DFT results

formula	space group	case	measured	functional	remark	result
Ba5InBr5	C2/m	-	-	r2SCAN+rVV10	-	resistivity–mean free path product along the worst axis 181 ×10⁻¹⁶ Ω m²
pseudowollastonite-type barium germanate	-	conduction-band electrons	-	HSE06 + SOC	-	S at carrier concentration 1e+18 cm⁻³ and T = 900 K -535 μV/K; S at carrier concentration 1e+19 cm⁻³ and T = 900 K -338 μV/K; S at carrier concentration 1e+20 cm⁻³ and T = 900 K -156 μV/K
FeC3O3S	P-1	-	-	r2SCAN+rVV10	-	number of electrons in occupied 3p states per S atom 4.1; sulfur 3p band centre (filled states only, valence band top at zero) -3.36 eV
VTiC2(10-14) surface	P-3m1	-	-	r2SCAN meta-GGA	-	surface energy per unit area 1.49 J m-2
KRbO	F-43m	-	-	DFT (PBEsol)	-	min. optical phonon freq. at Γ (imag. as negative) 130.5 1/cm; ε∞ (isotropic average) 3.401; polarization-averaged long-wavelength refractive index 1.844; refractive index difference ne − no 0.000
ZrO2 (zirconia)	Pnma	-	ZrO2 (fluorite, Fm-3m): zone-centre LO phonon 680 cm⁻¹	r2SCAN meta-GGA	-	phonon cutoff frequency 736 1/cm; maximum ωLO(Γ) 736 1/cm; mean phonon frequency 381 1/cm; TD derived from the average phonon frequency 731 K; width of the largest phonon bandgap 0 1/cm; zero-point energy correction 70.8 meV/atom
gamma-gallium selenide	-	-	-	r2SCAN+rVV10	-	mean αL (1000 K) 10.3 ppm/K; mean αL (1300 K) 10.3 ppm/K
Al2Pt9Ta	P4/mmm	-	-	r2SCAN meta-GGA	-	reflectivity at 450 nm 61 %; reflectivity at 550 nm 61 %; reflectivity at 633 nm 58 %; reflectivity at 650 nm 58 %
Ru3CuNi2Pt2	I4mm	-	-	r2SCAN meta-GGA	-	atomic volume 13.0 Å^3/atom
FeK2C4O4	Fddd	-	-	r2SCAN meta-GGA	-	E_hull 330 meV/atom; cohesive energy (E_coh) 5.36 eV per atom; D_calc 2.23 g/cc
LaPd2Ga5	Immm	-	-	r2SCAN meta-GGA	-	plasma frequency ωp 5.01 eV; RMS Fermi velocity 7.86 ×10⁵ m/s; ρ0 × λ 16.1 ×10⁻¹⁶ Ω m²; ωp,min 4.28 eV; maximum plasma frequency 5.45 eV; resistivity × MFP along the best axis 14.3 ×10⁻¹⁶ Ω m²
scheelite-type ZrGeO4(001) covered by α-Al(111)	-	-	-	r2SCAN+rVV10	this method failed a lab check: work of separation	W_sep 1.03 J m-2
GaLaTe3	P-1	-	-	r2SCAN+rVV10	-	enthalpy of formation -0.98 eV per atom
Ga2GeSe	P-4m2	-	-	QSGW with the vertex	-	QP energy gap at the vertex-corrected QSGW level 1.11 eV; vertex-corrected QSGW direct band gap 1.11 eV
V4C2SbAs	P-6m2	-	-	r2SCAN meta-GGA	-	partial DOS of V 3d states at EF per eV and V atom 0.66; partial DOS of C 2p states at EF per eV and C atom 0.052; partial DOS of Sb 5s states at EF per eV and Sb atom 0.027; partial DOS of Sb 5p states at EF per eV and Sb atom 0.24; partial DOS of As 4s states at EF per eV and As atom 0.009; partial DOS of As 4p states at EF per eV and As atom 0.11
WTi4N4(310) surface	I4/m	-	-	r2SCAN meta-GGA	-	workfunction 3.02 eV